First-principles data

We ran DFT-r2SCAN on EuPtH6 (R-3m) and found that its solar-weighted absorptance of an optically thick sample is 83 %, its luminous transmittance T_lum for a 10 nm thin film is 88 %, its width of the hyperbolic frequency range is 0.00 eV and its ⟨ε2^inter⟩ (800–2500 nm) is 3.2. When monoclinic HfZr2Ni2Pd2P4 (Pm) is calculated with DFT-r2SCAN, the solar-weighted absorptance of an optically thick sample is 49 %, the luminous transmittance T_lum for a 10 nm thin film is 23 %, the width of the hyperbolic frequency range is 0.00 eV and the ⟨ε2^inter⟩ (800–2500 nm) is 24. When tetragonal Ca5Si3 (I4/mcm) is calculated with DFT-r2SCAN, the solar-weighted absorptance of an optically thick sample is 57 %, the luminous transmittance T_lum for a 10 nm thin film is 22 %, the width of the hyperbolic frequency range is 0.00 eV and the ⟨ε2^inter⟩ (800–2500 nm) is 6.2. We ran DFT-r2SCAN on hexagonal BaZnSi (P-6m2) and found that its solar-weighted absorptance of an optically thick sample is 56 %, its luminous transmittance T_lum for a 10 nm thin film is 45 %, its width of the hyperbolic frequency range is 0.00 eV and its ⟨ε2^inter⟩ (800–2500 nm) is 14.